DFT results

When the (010) surface of Y5ZrSb6 (C2/m) (12.8 Å film) is calculated with rev-vdW-DF2, the E$_{vac}$ − E$_F$ is 3.8 eV.
When Hf2NbGe2 (P4/mbm) (on the lattice of Ti2NbGe2) is calculated with DFT-r2SCAN, the theoretical band gap is 0.0 eV.
When hexagonal InScO$_3$ (No. 194) is calculated with DFT-PBEsol, the shear modulus (VRH average) is 60.84 GPa, the modulus of elasticity (Hill average) is 162.6 GPa, the elastic stiffness coefficient c$_{11}$ is 265.1 GPa, the elastic stiffness coefficient c$_{12}$ is 171.8 GPa and the elastic stiffness coefficient c$_{13}$ is 93.96 GPa.
We ran a dielectric-dependent hybrid with spin–orbit coupling on the Ag0.5K0.5NbO3–Sr0.5Ba0.5TiO3 heterointerface, pseudomorphic on Sr0.5Ba0.5TiO3(001) (remark: this method failed a lab check: barrier for electrons) and found that its conduction band lineup (Sr0.5Ba0.5TiO3 measured from Ag0.5K0.5NbO3) is 0.504 eV.
When a sheet of MoTe2 (P-6m2) (4 layers) is calculated with r²SCAN+rVV10 (remark: doubtful), the effective mass of electrons is 0.55 m0.
We ran rev-vdW-DF2 on Sn2TiSe3Te3 (P3m1) and found that its E$_{form}$ is -0.4 eV per atom.
When monoclinic Ti$_4$SnS$_{10}$ (No. 12) (under biaxial strain of +3.6% in the (001) plane) is calculated with HSE06+D3, the average volume per atom is 21 Å³ per atom.
We ran r²SCAN+rVV10 on tetragonal K$_2$GaAlTe$_4$ (No. 82) and found that its energy above the convex hull is 50 meV atom⁻¹, its cohesion energy is 3.18 eV per atom, its density is 4.05 g/cm3 and its formation energy E$_f$ calculated with spin–orbit coupling (SOC) is -0.839 eV per atom.